DFT results

Crystal	Symmetry	Case	Theory	Remark	Formation energy with Fermi level in mid gap [eV]
CsTeSe3	P21/c	Cl on Se's site, site 4e at 0.35 0.01 0.71, in the growth that favours it most	r²SCAN+rVV10 with HSE06 band edges	further charges may be stable	0.84